Simulation summary

* CdFeSnO4 in Imma: r2SCAN+U V_zz(Cd) 1.81 ×10²¹ V/m², asymmetry parameter of the electric field gradient at Cd 0.58, V_zz(Fe) 16.9 ×10²¹ V/m², asymmetry parameter of the electric field gradient at Fe 0.42, V_zz(Sn) -8.89 ×10²¹ V/m², asymmetry parameter of the electric field gradient at Sn 0.92
* YCuZnSi2 in I-4m2: r2SCAN V_zz(Y) 2.24 ×10²¹ V/m², asymmetry parameter of the electric field gradient at Y 0.00, V_zz(Cu) -1.81 ×10²¹ V/m², asymmetry parameter of the electric field gradient at Cu 0.00, abs(C_Q) for Cu 9.64 MHz, highest zero-field quadrupole resonance frequency of the Cu nuclei 4.82 MHz
* Ti6FeP2 in P-62m: r2SCAN V_zz(Fe) 9.48 ×10²¹ V/m², asymmetry parameter of the electric field gradient at Fe 0.02, V_zz(P) 0.33 ×10²¹ V/m², asymmetry parameter of the electric field gradient at P 0.18
* RbCuPaSe3 in Cmcm: r2SCAN+rVV10 V_zz(Rb) -1.51 ×10²¹ V/m², asymmetry parameter of the electric field gradient at Rb 0.74, abs(C_Q) for Rb 4.86 MHz, highest zero-field quadrupole resonance frequency of the Rb nuclei 2.65 MHz, V_zz(Cu) 0.31 ×10²¹ V/m², asymmetry parameter of the electric field gradient at Cu 0.23
* TiH2Cl3 in P6_3/mmc: r2SCAN+U+rVV10 V_zz(Ti) -9.81 ×10²¹ V/m², asymmetry parameter of the electric field gradient at Ti 0.00, abs(C_Q) for Ti 58.6 MHz, highest zero-field quadrupole resonance frequency of the Ti nuclei 12.6 MHz, V_zz(H) 3.25 ×10²¹ V/m², asymmetry parameter of the electric field gradient at H 0.00
* TaFe4Al3 in P4/mmm: r2SCAN V_zz(Ta) -9.35 ×10²¹ V/m², asymmetry parameter of the electric field gradient at Ta 0.39, abs(C_Q) for Ta 716 MHz, highest zero-field quadrupole resonance frequency of the Ta nuclei 151 MHz
* CoCuZnGa in P4mm: r2SCAN V_zz(Ga) 0.61 ×10²¹ V/m², asymmetry parameter of the electric field gradient at Ga 0.78, abs(C_Q) for Ga 2.52 MHz, highest zero-field quadrupole resonance frequency of the Ga nuclei 1.38 MHz
* VO2Te in C2/m: r2SCAN+U+rVV10 V_zz(V) 2.52 ×10²¹ V/m², asymmetry parameter of the electric field gradient at V 0.19, abs(C_Q) for V 3.17 MHz, highest zero-field quadrupole resonance frequency of the V nuclei 0.677 MHz, V_zz(O) 1.85 ×10²¹ V/m², asymmetry parameter of the electric field gradient at O 0.44
* RbKSnCl4 in I4mm: r2SCAN+rVV10 V_zz(Rb) -2.31 ×10²¹ V/m², asymmetry parameter of the electric field gradient at Rb 0.00, abs(C_Q) for Rb 7.47 MHz, highest zero-field quadrupole resonance frequency of the Rb nuclei 3.73 MHz, V_zz(K) -1.38 ×10²¹ V/m², asymmetry parameter of the electric field gradient at K 0.00
* KInGa2I4 in P2/m: r2SCAN+rVV10 V_zz(K) -0.38 ×10²¹ V/m², asymmetry parameter of the electric field gradient at K 0.08, abs(C_Q) for K 0.550 MHz, highest zero-field quadrupole resonance frequency of the K nuclei 0.275 MHz, V_zz(In) -0.72 ×10²¹ V/m², asymmetry parameter of the electric field gradient at In 0.03
* Na2Mn2OSe2 in I4/mmm: r2SCAN V_zz(Na) -0.31 ×10²¹ V/m², asymmetry parameter of the electric field gradient at Na 0.00, abs(C_Q) for Na 0.782 MHz, highest zero-field quadrupole resonance frequency of the Na nuclei 0.391 MHz, V_zz(Mn) -7.14 ×10²¹ V/m², asymmetry parameter of the electric field gradient at Mn 0.06
* Na2Ca3CeSe6 in C2/m: r2SCAN+rVV10 V_zz(Na) 0.074 ×10²¹ V/m², asymmetry parameter of the electric field gradient at Na 0.11, abs(C_Q) for Na 0.187 MHz, highest zero-field quadrupole resonance frequency of the Na nuclei 0.094 MHz, V_zz(Ce) -2.79 ×10²¹ V/m², asymmetry parameter of the electric field gradient at Ce 0.68
* CaAgFeF6 in P4_2nm: r2SCAN+U V_zz(Ag) -3.38 ×10²¹ V/m², asymmetry parameter of the electric field gradient at Ag 0.75, V_zz(Ca) 1.48 ×10²¹ V/m², asymmetry parameter of the electric field gradient at Ca 0.14, abs(C_Q) for Ca 1.46 MHz, highest zero-field quadrupole resonance frequency of the Ca nuclei 0.313 MHz
* LaMn2AsN2 in P2_1/m: r2SCAN V_zz(La) 12.2 ×10²¹ V/m², asymmetry parameter of the electric field gradient at La 0.90, abs(C_Q) for La 60.6 MHz, highest zero-field quadrupole resonance frequency of the La nuclei 11.8 MHz, V_zz(Mn) -4.35 ×10²¹ V/m², asymmetry parameter of the electric field gradient at Mn 0.98
* Bi2Po2S in R-3m: r2SCAN+rVV10 V_zz(S) -0.53 ×10²¹ V/m², asymmetry parameter of the electric field gradient at S 0.00, abs(C_Q) for S 0.898 MHz, highest zero-field quadrupole resonance frequency of the S nuclei 0.449 MHz
* AgSb in Cmcm: r2SCAN+rVV10 V_zz(Ag) 0.79 ×10²¹ V/m², asymmetry parameter of the electric field gradient at Ag 0.06, V_zz(Sb) 6.32 ×10²¹ V/m², asymmetry parameter of the electric field gradient at Sb 0.50, abs(C_Q) for Sb 83.0 MHz, highest zero-field quadrupole resonance frequency of the Sb nuclei 23.8 MHz